crystal & symmetry & functional & remark & result \\
\hline
B2 YAu & Pm$\bar{3}$m, #221 & DFT-PBE & - & unit cell volume 46.88 Å³; number of atoms in the cell 2 \\
beta-P$_4$S$_5$ & - & PET-OMAD-S+D3(BJ) (machine-learned potential) & - & volume of the conventional unit cell (Z = 2) 353.5 Å³; volume per atom 19.64 Å³ \\
CuAg & P-6m2 & optB88-vdW & - & unit cell volume (2 atoms) 30.21 Å³ \\
MnFe$_2$Pt$_9$ & P4/mmm, #123 & MACE-MPA-0 (machine-learned potential) & not the ground state & unit cell volume 180.7 Å³; number of formula units Z 1; volume per atom 15.06 Å³ \\